First-principles data

1. Au2SrSiS3Se [P1, #1]: LDA orientationally averaged effective hole mass (harmonic average) 0.420 m₀
2. SnIrHfLi [F-43m, #216]: PBEsol orientationally averaged effective hole mass (harmonic average) 0.636 m₀, GH 81.25 GPa, modulus of elasticity (Hill average) 207.8 GPa, C11 225.2 GPa, C12 122.5 GPa
3. Pb2Sn2TeSSe2 [Cm], 1 + 1 superlattice: r2SCAN+rVV10 (remark: doubtful) orientationally averaged effective hole mass (harmonic average) 0.269 m₀
4. RbBiS2 [R3m]: TM (remark: doubtful) orientationally averaged effective hole mass (harmonic average) 1.801 m₀
5. IrCsSe2 [R3m, #160]: PBEsol orientationally averaged effective hole mass (harmonic average) 0.787 m₀, GH 34.03 GPa, modulus of elasticity (Hill average) 86.61 GPa, C11 130.9 GPa, C12 48.21 GPa
6. Au2CaGeS2Se2 [C2, #5], biaxially strained by -2.4% in the (100) plane: r2SCAN+D3(BJ) orientationally averaged effective hole mass (harmonic average) 0.573 m₀, strain energy per atom 4.132 meV atom⁻¹, average of the two in-plane principal stresses (tension taken as positive) -1.095 GPa
7. ScSbGa2O6 [R3, #146]: PBEsol (remark: doubtful) orientationally averaged effective hole mass (harmonic average) 5.232 m₀
8. InFBrI [R3m]: r2SCAN+rVV10 (remark: doubtful) orientationally averaged effective hole mass (harmonic average) 0.648 m₀
9. C4O2Se4 [P2_1/c, #14], biaxially strained by +0.75% in the (010) plane: PBEsol+D3(BJ) orientationally averaged effective hole mass (harmonic average) 4.195 m₀
10. C6H5IN2 [P-1, #2]: EV93 (remark: doubtful) orientationally averaged effective hole mass (harmonic average) 3.873 m₀
11. C26H18Se2 [P-1, #2], P = 2 GPa: LDA (remark: doubtful) orientationally averaged effective hole mass (harmonic average) 3.225 m₀
12. Li2NaAs [Fm-3m, #225]: AM05 orientationally averaged effective hole mass (harmonic average) 0.273 m₀
13. SnSr2S3 [C2/c, #15]: r2SCAN (remark: doubtful) orientationally averaged effective hole mass (harmonic average) 0.562 m₀
14. BaScGeF [P4/nmm]: WC (remark: doubtful) orientationally averaged effective hole mass (harmonic average) 1.004 m₀
15. Cu2MgSiTe3S [Pc, #7]: mBJ (remark: doubtful) orientationally averaged effective hole mass (harmonic average) 0.707 m₀
16. Sr3CaSn2O8 [Pm]: PBEsol orientationally averaged effective hole mass (harmonic average) 2.885 m₀, GH 56.13 GPa, modulus of elasticity (Hill average) 144.9 GPa, maximum phonon frequency at Γ (simulation cell) 584.6 cm-1, enthalpy of mixing ΔH_mix from the Pbam end members Ca2SnO4 and Sr2SnO4 6.106 meV atom⁻¹, Poisson's ratio (Hill) 0.291
17. AgHgAsO4 [I-4]: r2SCAN orientationally averaged effective hole mass (harmonic average) 2.349 m₀